DFT results

r²SCAN run on amorphous Al37B33Si30 oxide (remark: a learned potential made the glass) finished: static relative permittivity = 4.757
WC run on Y₂CF₂ (P-3m1), (11-20) slab, t_film = 9.1 Å (remark: doubtful: it includes the strain energy of another functional's geometry) finished: specific surface energy = 1.67 J/m²
r²SCAN run on Mo₄VNb₅ (P4/mmm) finished: formation enthalpy = -0.10 eV per atom
r²SCAN run on Sc₂BC₂ (I4/mmm) finished: nearest-neighbour bond length d(B–C) = 1.48 angstrom, nearest-neighbour bond length d(Sc–C) = 2.23 angstrom
MACE-MPA-0 (machine-learned potential) run on ZrPtPd2 (Cmcm) finished: compression modulus = 189 GPa
r²SCAN run on Co₅HfB₂ (Immm) finished: on-site magnetic moment m_Hf = -0.10 μB, on-site magnetic moment m_B = -0.08 μB
HSE run on amorphous HfO2, interstitial Fe, mean over sites (remark: this method missed its lab check; a learned potential made the glass) finished: vertical level position in the gap measured from EV, charge change +2 to +1 = 5.00 eV, vertical (Franck–Condon) +2 → +1 transition level below the CBM = 0.66 eV, vertical level position in the gap measured from EV, charge change +1 to +2 = 2.64 eV, vertical (Franck–Condon) +1 → +2 transition level below the CBM = 3.01 eV, vertical level position in the gap measured from EV, charge change 0 to +1 = 3.57 eV, vertical (Franck–Condon) 0 → +1 transition level below the CBM = 2.09 eV
r²SCAN run on KGeON (Pca21), at 600 K finished: lattice thermal conductivity along the a axis within a single 100 nm grain = 1.8 W/mK, lattice thermal conductivity along the b axis within a single 100 nm grain = 0.92 W/mK, κL along c in a single 100 nm grain = 2.6 W/mK
r²SCAN run on Ga₂Ru₃La₅ (I2₁3) finished: unscreened Drude ħω_p = 1.87 eV, lowest volume plasmon energy Ep = 11.50 eV, absorptance averaged over the solar spectrum in the opaque limit = 43 %, daylight transmittance of a 10 nm film = 17 %, average imaginary part of the interband relative permittivity (800–2500 nm) = 35
PET-MAD-S 1.6 (machine-learned potential) run on AuBa₂ (Cmce) (remark: without LO-TO splitting) finished: highest optical phonon frequency at Γ = 95 cm-1
r²SCAN run on AuPd₂Fe (P4/mmm) finished: compression modulus = 176 GPa
r²SCAN run on AlCu₂BS₄ (I-4) finished: slope of Eg(T) at T = 300 K = -0.11 meV/K, band gap ZPR = -74 meV, band gap renormalization at 300 K = -89 meV, band gap shift ΔEg at 300 K relative to 0 K = -15 meV, average electronic permittivity εel = 6.80
r²SCAN with HSE06 band edges run on CaGe4O9 (C2), Li on Ca's site finished: emission linewidth at 300 K for electron capture by the 0 charge state = 0.73 eV
r²SCAN run on Sr2NiP2 (C2/m) finished: mean atoms-in-molecules (AIM) basin volume for Sr = 19.1 Å3, mean atoms-in-molecules (AIM) basin volume for Ni = 17.1 Å3, mean atoms-in-molecules (AIM) basin volume for P = 28.2 Å3
r²SCAN run on Ni₂MgSi (Pnma) finished: Ni 3d partial density of states at the Fermi level per eV per Ni atom = 0.38, Si 3p partial density of states at the Fermi level per eV per Si atom = 0.33
r²SCAN run on Mg3AuZn2 (P4/mmm) finished: bandgap calculated with spin–orbit coupling (SOC) = 0.00 eV